First-principles data

[r²SCAN] BaSiH6 [R-3m]: average QTAIM atomic volume of Ba = 25.4 Å^3, average QTAIM atomic volume of Si = 4.6 Å^3, average QTAIM atomic volume of H = 9.9 Å^3
[r²SCAN+rVV10] MnAsTe4 [P2/m]: stiffness coefficient c46 = -5.8 GPa
[a dielectric-dependent hybrid + spin-orbit coupling] Ba0.5Sr0.5Hf0.5Ti0.5O3/AgNbO3 interface on a (001) Ba0.5Sr0.5Hf0.5Ti0.5O3 substrate: valence-band edge of Ba0.5Sr0.5Hf0.5Ti0.5O3 above that of AgNbO3 = -0.901 eV, theoretical bandgap of Ba0.5Sr0.5Hf0.5Ti0.5O3 = 4.346 eV, theoretical bandgap of AgNbO3 = 2.205 eV
[r²SCAN] Pd12CuGa3 [P4/mmm]: interband ε_2 at 3 eV = 12, interband ε_2 at 5 eV = 6.5
[r²SCAN] BaSrNb2O6 [P4/mmm]: per-atom electron population of the occupied Ba(5p) states = 5.9, normalized first moment of the occupied Ba 5p projected density of states about E_F = -14.22 eV, per-atom electron population of the occupied Nb(4d) states = 3.0, normalized first moment of the occupied Nb 4d projected density of states about E_F = -5.36 eV, per-atom electron population of the occupied O(2p) states = 5.0, normalized first moment of the occupied O 2p projected density of states about E_F = -5.94 eV
[r²SCAN with HSE06 band edges] TiB2 on diamond(110) (remark: this method failed its lab check): n-type Schottky barrier = 4.47 eV, p-type Schottky barrier = 0.83 eV
[HSE06] Ca5VO6 [C2/m]: theoretical band gap = 3.20 eV
[r²SCAN] KCr3Ir2S8 [C2/m]: G-modulus = 35 GPa, Young's modulus E = 89 GPa
[HSE06 + spin-orbit coupling] HfBe5 [P6/mmm]: intrinsic Seebeck coefficient at 300 K with DOS scattering = -7 uV/K, intrinsic Seebeck coefficient at 600 K with DOS scattering = -7 uV/K, intrinsic Seebeck coefficient at 900 K with DOS scattering = -6 uV/K
[PBEsol] V9Nb2 [C2/m], under 12 GPa pressure: density of electronic states g(E) within roughly 0.4 eV on either side of the Fermi level = 1.471 states/eV per atom
[PET-OMat-S (machine-learned potential)] NaGeSb [P63mc]: minimum optical phonon frequency ω_min at the Γ point (imaginary modes negative) = 29.37 1/cm
[HSE06] PtNi3Al4 [Cmmm]: theoretical band gap = 0.00 eV
[HSE06] RbGaP [C2/m]: theoretical direct gap E_g,dir = 1.501 eV
[HSE06] InGaS2Te [Cc]: theoretical band gap = 2.58 eV
[PET-OMat-S (machine-learned potential)] MgScZnNi [F-43m]: polycrystalline longitudinal sound velocity = 5.022 km s⁻¹, transverse sound velocity v_t of the polycrystalline aggregate = 2.549 km s⁻¹, Debye temperature Θ_D from the average sound velocity = 335.0 K
[HSE06] Sr2ScO3F [P4/nmm], (100) surface, 8.0 Å film: theoretical direct gap E_g,dir = 4.570 eV